| crystal | symmetry | method | result |
|---|---|---|---|
| Al4Nb | P4/nmm, #129 | r²SCAN | unit cell volume (Z = 4) 317.2 Å³; volume per atom 15.86 Å³ |
| Hg3CdMgSe5 | R3m, #160 | PET-OMat-S (machine-learned potential) | unit cell volume (hexagonal axes, 30 atoms) 894.9 Å³; volume per atom 29.83 Å³ |
| Cr2RuS5 | C2/c | r2SCAN+rVV10 | unit cell volume (Z = 4) 524.8 Å³; volume per atom 16.40 Å³ |
| Ga2Y2Se | C2/m, #12 | HSE | unit cell volume (10 atoms) 223.0 Å³ |